[derived from diffusion Monte Carlo on cohesion (with LDA's fixed nodes) and from the RPA on formation and cohesion (on r2SCAN's orbitals)] CaAl2O4 in P21/m: RPA underestimate of E_coh = 0.29 eV per atom
[derived from diffusion Monte Carlo on cohesion (with LDA's fixed nodes) and from the RPA on formation and cohesion (on r2SCAN's orbitals)] SeS7 in P1: RPA underestimate of E_coh = 0.15 eV per atom